DFT results

We ran r2SCAN on Al2Fe2La2C (C2/m) (-0.8% biaxial strain parallel to (001)) and found that its maximum first-shell bond length around aluminum is 2.397 Å and its out-of-plane strain normal to (001) is 0.444 %.
When Al3Ga2As5 (Cm) (-2.4% strain applied along the [100] axis) is calculated with HSE06, the maximum first-shell bond length around aluminum is 2.456 Å and the mean transverse normal strain is 0.502 %.
We ran r2SCAN on GaAlIn2Sc8 (Imm2) and found that its maximum first-shell bond length around aluminum is 3.194 Å.